DFT results

Calculations on Ta2Sm2O7Cl2 in C2/m with r²SCAN yield a Fröhlich α (electrons) of 4.35, a polaronic binding energy of a conduction electron of 318 meV and an average longitudinal optical (LO) phonon energy of 69 meV.
With r²SCAN, we obtain for Ta3AsP6O24 in R3 a Fröhlich α (electrons) of 7.61 and an average longitudinal optical (LO) phonon energy of 63 meV.